Computed values

When AuAgLi2 (Fm-3m, cubic) is calculated with PET-OMAD-S (machine-learned potential), the volume of the conventional unit cell (16 atoms) is 233.1 Å³. When Li4ZnN2 (R-3m) is calculated with r2SCAN, the volume of the conventional unit cell (hexagonal axes) is 214.2 Å³, the number of formula units Z is 3 and the volume per atom is 10.20 Å³. When Y3PdAg2 (P4/mmm, tetragonal) is calculated with r²SCAN+D3(BJ)-ATM, the volume of the conventional unit cell is 136.2 Å³ and the number of atoms in the cell is 6. When RhRu7 (Fm-3m, cubic) is calculated with MS0, the volume of the conventional unit cell is 429.9 Å³ and the number of atoms in the cell is 32. When FrRb2Br3 (P-3m1, trigonal) is calculated with r2SCAN, the volume of the conventional unit cell (Z = 1) is 268.8 Å³. When Ge3O3N2 (Cmc21) is calculated with r2SCAN, the volume of the conventional unit cell (32 atoms) is 441.6 Å³ and the volume per atom is 13.80 Å³. When Ga2AlSb3 (Imm2) is calculated with PBE, the volume of the conventional unit cell is 363.1 Å³ and the number of atoms in the cell is 12. We ran HSE06 on LaCrCl3F3 (Fmm2, orthorhombic) and found that its volume of the conventional unit cell (Z = 4) is 799.8 Å³. We ran r2SCAN on KCo4Sb12 (Im-3, cubic) and found that its volume of the conventional unit cell is 766.4 Å³, its number of formula units Z is 2 and its volume per atom is 22.54 Å³. When ordered Ga0.5Al0.5Sb (Pmn21, orthorhombic) is calculated with SevenNet-l3i5 (machine-learned potential), the volume of the conventional unit cell is 239.2 Å³ and the number of atoms in the cell is 8. We ran r²SCAN+rVV10 on Au5SbS4 (P-1) and found that its volume of the conventional unit cell is 459.0 Å³, its number of atoms in the cell is 20 and its volume per atom is 22.95 Å³. We ran PET-MAD-S 1.6 (machine-learned potential) on HfWN (Cm, monoclinic) and found that its volume of the conventional unit cell (18 atoms) is 241.5 Å³.